Computed values

HfGeMoO6 [P4_2nm] by r2SCAN+U -> volume of the unit cell 200.2 Å³, number of atoms in the cell 18
GaVC2 [P6_3mc] by DFT (PBEsol) -> unit cell volume (8 atoms) 94.04 Å³
BaPd4In2Sn [R-3m] by r2SCAN meta-GGA -> cell volume (hexagonal axes, 24 atoms) 529.2 Å³
W3MoO12 [R-3] by DFT (PBEsol) -> unit cell volume (hexagonal axes, 48 atoms) 661.8 Å³, volume per atom 13.79 Å³
KLiSn2Te3 [P6_3mc] by HSEsol -> volume of the conventional unit cell (Z = 2) 436.7 Å³
Ag2GeSiS4 [Fmm2] by PET-OMat-S (machine-learned potential) -> unit-cell volume 708.6 Å³, number of formula units Z 4
ZrZn3 [P6_3/mmc] by DFT (PBEsol) -> volume of the unit cell 125.6 Å³, number of atoms in the cell 8, volume per atom 15.71 Å³
FeMn [Pmma] by DFT (PBEsol) (remark: doubtful) -> unit cell volume 40.59 Å³, number of formula units Z 2
Cu2CdSiS4 [P2_1/m] by r2SCAN+rVV10 -> unit-cell volume 308.2 Å³, number of atoms in the cell 16
Ag6P2O6SeS [R3] by DFT (PBEsol) -> conventional cell volume (hexagonal axes) 797.1 Å³, number of atoms in the cell 48
PdPtZn10 [C2/m] by DFT-LDA -> cell volume V (24 atoms) 312.5 Å³, volume per atom 13.02 Å³
RaSr2Hg6As6 [P-31m] by r2SCAN meta-GGA -> volume of the conventional unit cell (15 atoms) 411.6 Å³, volume per atom 27.44 Å³